Simulation summary

Task: estimate the WC result for orthorhombic PtNi$_3$Si$_4$ (space group Cmc2$_1$).
Answer: unit cell volume 409.0 Å³, number of atoms in the cell 32 and volume per atom 12.78 Å³

Q: What does EAM (force field) give for monoclinic Ta$_5$Mo$_3$ (space group C2/m)?
A: The unit cell volume (Z = 2) is 272.5 Å³.

Task: estimate the r2SCAN meta-GGA result for monoclinic HfTi$_2$Ni$_2$Pd$_2$As$_4$ (space group Pm).
Answer: cell volume V 176.2 Å³ and number of atoms in the cell 11

Q: What does DFT (PBEsol) give for cubic PdInSn (space group F$\bar{4}$3m)?
A: The unit cell volume (Z = 4) is 260.9 Å³.

Task: estimate the PET-OMAD-S (machine-learned potential) result for orthorhombic Pb$_3$S$_2$Te (space group Immm).
Answer: unit cell volume 340.3 Å³ and number of atoms in the cell 12

Q: What does r2SCAN meta-GGA give for tetragonal YNi$_2$Ga$_4$ (space group I4/mmm)?
A: The unit cell volume (Z = 2) is 212.3 Å³ and the volume per atom is 15.17 Å³.

Q: What does HSEsol give for cubic Mg$_4$Al$_6$O$_{12}$Te (space group I$\bar{4}$3m)?
A: The unit cell volume (Z = 2) is 648.1 Å³.

Task: estimate the DFT (PBE) result for Cs2PdI2F4 (space group C2/m, monoclinic).
Answer: conventional cell volume 573.1 Å³ and number of atoms in the cell 18

Q: What does r2SCAN meta-GGA give for rhombohedral In$_2$Ga$_2$N$_3$Sb (space group R3m)?
A: The cell volume V (hexagonal axes) is 414.1 Å³ and the number of formula units Z is 3.

Task: estimate the r2SCAN meta-GGA result for tetragonal NaYW$_2$O$_8$ (space group I$\bar{4}$).
Answer: unit-cell volume (24 atoms) 302.9 Å³ and volume per atom 12.62 Å³

Task: estimate the PET-OMAD-S (machine-learned potential) result for rhombohedral CdGePAs (space group R3m).
Answer: unit cell volume (hexagonal axes) 290.2 Å³, number of atoms in the cell 12 and volume per atom 24.19 Å³

Q: What does MACE-MPA-0 (machine-learned potential) give for monoclinic BeZnO$_2$ (space group Cm)?
A: The unit cell volume is 225.5 Å³ and the number of formula units Z is 6.

Q: What does N12 give for trigonal NbMn$_8$Co$_3$ (space group P3m1)?
A: The volume of the conventional unit cell (12 atoms) is 134.0 Å³ and the volume per atom is 11.17 Å³.

Q: What does r2SCAN meta-GGA give for tetragonal In$_4$GaAs$_4$Sb (space group I$\bar{4}$m2)?
A: The unit cell volume (20 atoms) is 571.6 Å³ and the volume per atom is 28.58 Å³.

Q: What does r2SCAN meta-GGA give for hexagonal MnNi$_3$ (space group P6$_3$/mmc)?
A: The conventional cell volume (8 atoms) is 90.14 Å³.

Q: What does DFT-LDA give for Tl2WBr6 (space group Fm-3m)?
A: The cell volume V (36 atoms) is 975.2 Å³ and the volume per atom is 27.09 Å³.

Task: estimate the DFT (PBEsol) result for cubic Mg$_2$AuAs (space group Fm$\bar{3}$m).
Answer: cell volume 293.0 Å³ and number of atoms in the cell 16

Task: estimate the PET-MAD-S 1.6 (machine-learned potential) result for cubic tin diselenide (space group Fd$\bar{3}$m).
Answer: unit cell volume (Z = 16) 1297 Å³

Task: estimate the r2SCAN meta-GGA result for Pb4Ge3Sn (space group P3m1).
Answer: cell volume V 268.2 Å³ and number of formula units Z 1

Task: estimate the EAM (force field) result for orthorhombic Fe$_3$Cu$_5$ (space group Pmm2).
Answer: conventional cell volume 94.99 Å³ and number of formula units Z 1

Q: What does DFT (PBEsol) give for monoclinic SrIrRh$_2$In$_4$ (space group C2/m)?
A: The conventional cell volume (16 atoms) is 335.8 Å³ and the volume per atom is 20.99 Å³.

Task: estimate the BLYP result for spinel Er$_2$CdS$_4$.
Answer: unit-cell volume (Z = 8) 1480 Å³ and volume per atom 26.43 Å³

Task: estimate the DFT (PBE) result for cubic cesium hafnium iodide (space group Fm$\bar{3}$m).
Answer: cell volume 1752 Å³ and number of atoms in the cell 36

Task: estimate the PBE+U result for monoclinic Li$_2$Fe$_2$TeO$_6$ (space group C2/m).
Answer: volume of the conventional unit cell 253.7 Å³, number of formula units Z 2 and volume per atom 11.53 Å³